DFT results

Crystal; Symmetry; Theory; Result
Cu3TeS3F; R3m; r2SCAN; "me* (∥ ab) 0.41 m₀; electron m* (∥ c) 1.4 m₀"
monoclinic KLiPuBr5 (potassium lithium plutonium bromide); C2/c; r²SCAN+rVV10; electron m* (∥ c) 8.0 m₀
orthorhombic LiZn2ReN4 (lithium zinc rhenium nitride); Pmn21; r2SCAN; "effective electron mass in the a direction 1.0 m₀; electron m* (∥ c) 1.0 m₀; b-axis electron effective mass 4.2 m₀"
monoclinic CuNiCr2O8 (copper nickel chromium oxide); C2/m; r²SCAN+U; "b-axis electron effective mass 4.5 m₀; electron effective mass me* at 37° from the (001) normal 4.9 m₀; effective mass mn* for electrons 37° away from the a axis 7.3 m₀"
triclinic AgAsRb2S4; P-1; r²SCAN+rVV10; "electron effective mass at 6° from the b axis 0.41 m₀; effective mass mn* for electrons 19° away from the a axis 0.79 m₀; electron effective mass me* at 6° from the (001) normal 1.2 m₀"
orthorhombic Ba4Sn3O10 (barium tin oxide); Cmce; r2SCAN; "electron m* (∥ c) 0.37 m₀; effective electron mass in the a direction 0.40 m₀; b-axis electron effective mass 0.46 m₀"
tetragonal BaReO4 (barium rhenium oxide); I41/a; r2SCAN; "me* (∥ ab) 3.1 m₀; electron m* (∥ c) 19 m₀"
trigonal ordered Mg0.125Cd0.875O; P3m1; r2SCAN; "me* (∥ ab) 0.14 m₀; electron m* (∥ c) 0.16 m₀"
rhombohedral Ba2SrZn3F12 (barium strontium zinc fluoride); R-3m; r2SCAN; "me* (∥ ab) 0.51 m₀; electron m* (∥ c) 0.53 m₀"
trigonal TlPbRhF6 (thallium lead rhodium fluoride); P-31c; r2SCAN; "me* (∥ ab) 3.3 m₀; electron m* (∥ c) 4.5 m₀"
orthorhombic Ca3CrN4 (calcium chromium nitride); Pnma; r2SCAN; "effective electron mass in the a direction 1.4 m₀; electron m* (∥ c) 2.0 m₀; b-axis electron effective mass 2.7 m₀"
orthorhombic YMgInSe3 (yttrium magnesium indium selenide); Cmcm; r²SCAN+rVV10; "b-axis electron effective mass 0.52 m₀; effective electron mass in the a direction 0.59 m₀; electron m* (∥ c) 0.68 m₀"